{"compound": "LiTaNi2Sb2", "space_group": "R3m", "method": "GGA-PBEsol", "unit cell volume (hexagonal axes, Z = 3) [Å³]": 305.3}
{"compound": "MgCd2ZnHg2O6", "space_group": "Cm, No. 8", "method": "GGA-PBEsol", "unit cell volume [Å³]": 360.4, "number of formula units Z": 2, "volume per atom [Å³]": 15.02}
{"compound": "CrFeNiCu", "space_group": "P4mm, No. 99", "method": "MACE-MPA-0 (machine-learned potential)", "unit cell volume [Å³]": 46.17, "number of atoms in the cell": 4}
{"compound": "CeMgInBr6", "space_group": "P-31c", "method": "r²SCAN+U", "unit cell volume (Z = 2) [Å³]": 648.4}